Computed values

KInP₂O₇ (space group C2, #5) was studied in MACE-MPA-0 (machine-learned potential), where its unit cell volume (22 atoms) equals 370.1 Å³.

Within MACE-MPA-0 (machine-learned potential), CsLiTa₂O₆ (space group Pmm2, #25) (remark: doubtful: it relaxed to a cell whose proportions differ from the given one's by over 8%) is found to have a cell volume V of 200.6 Å³ and a number of formula units Z of 1.